Computed values

LaRh (Cmcm) by r2SCAN => cell volume 189.0 Å³, number of atoms in the cell 8
Ti6SiC4 (Cmcm, No. 63) by r2SCAN => cell volume 518.3 Å³, number of formula units Z 4
AlMgAgF6 (Pmc21, No. 26) by r2SCAN => cell volume 214.6 Å³, number of formula units Z 2, volume per atom 11.92 Å³
D022 TaAl3 (I4/mmm) by revPBE => cell volume (Z = 2) 129.3 Å³
Zn3Cd2Se2Te3 (R3m, No. 160) by PBEsol => cell volume (hexagonal axes) 858.9 Å³, number of atoms in the cell 30
tungsten(IV) sulfide (Pm, No. 6) by PBE => cell volume 389.3 Å³, number of atoms in the cell 18
Ga2Tl2S3Te (Pm, No. 6) by PBEsol => cell volume 194.0 Å³, number of formula units Z 1, volume per atom 24.25 Å³
WTiSi2 (Pmm2, No. 25) by r2SCAN => cell volume 58.22 Å³, number of formula units Z 1
BaLi2AsP (Fmm2, No. 42) by PBEsol => cell volume (Z = 4) 411.5 Å³
Al8AuPt3 (Pm-3m, No. 221) by OFR2 => cell volume 206.9 Å³, number of atoms in the cell 12
PtSn2HfS8 (P2/m, No. 10) by rev-vdW-DF2 => cell volume 265.3 Å³, number of atoms in the cell 12
In3ScO3 (C2/m, No. 12) by r2SCAN => cell volume 527.5 Å³, number of formula units Z 4
In2AlP2As (P3m1) by PET-MAD-S 1.6 (machine-learned potential) => cell volume (Z = 1) 148.6 Å³
KAgPu2Cl8 (P2/m) by r2SCAN+rVV10 => cell volume (12 atoms) 352.6 Å³, volume per atom 29.38 Å³
NaCsTe (P4/nmm, No. 129) by PBE => cell volume 248.6 Å³, number of formula units Z 2, volume per atom 41.44 Å³
GaKCsCl5 (Imm2, No. 44) by PET-OMat-S (machine-learned potential) => cell volume 550.8 Å³, number of atoms in the cell 16
In2Ag2Te3Se (C2, No. 5) by r2SCAN => cell volume 520.2 Å³, number of formula units Z 2
La3Te4 (R-3m, No. 166) by r2SCAN+rVV10 => cell volume (hexagonal axes, Z = 3) 793.9 Å³
In3Ru (P42/mnm, No. 136) by PBE => cell volume (Z = 4) 369.9 Å³, volume per atom 23.12 Å³
YCd2SrTe4 (P2/m, No. 10) by BEEF-vdW => cell volume (8 atoms) 270.5 Å³
U2K5O4F9 (C2/c, No. 15) by r2SCAN => cell volume (Z = 4) 1358 Å³
tantalum diphosphide (C2/m, No. 12) by r2SCAN+rVV10 => cell volume 190.0 Å³, number of atoms in the cell 12, volume per atom 15.83 Å³
SrAg4P2 (R-3m) by PET-MAD-S 1.6 (machine-learned potential) => cell volume (hexagonal axes, Z = 3) 421.8 Å³
ZnIn2Ge (Cmcm, No. 63) by SevenNet-0 (machine-learned potential) (remark: doubtful: it relaxed to a cell whose proportions differ from the given one's by over 8%) => cell volume (16 atoms) 378.1 Å³
L12 Pt3Mn by optB88-vdW => cell volume (4 atoms) 60.97 Å³
Mg3Zn3S2Te2Se2 (Cm) by PET-MAD-S 1.6 (machine-learned potential) => cell volume (Z = 2) 607.4 Å³, volume per atom 25.31 Å³
Ge2SnTe4 (C2/m, No. 12) by MS1 => cell volume 413.9 Å³, number of formula units Z 2, volume per atom 29.56 Å³
Ni6Ca2As5 (I4/mmm, No. 139) by r2SCAN => cell volume (26 atoms) 403.8 Å³
InTlCo3O8 (Cm, No. 8) by HSE12 => cell volume 273.6 Å³, number of formula units Z 2
GeSbTe3 (R3m) by LDA => cell volume (hexagonal axes) 425.1 Å³, number of atoms in the cell 15
Sr4Ca2CuNi4O15 (C2) by r2SCAN => cell volume 627.1 Å³, number of formula units Z 2
FeMn4 (I4/m, No. 87) by r2SCAN => cell volume 129.8 Å³, number of formula units Z 2, volume per atom 12.98 Å³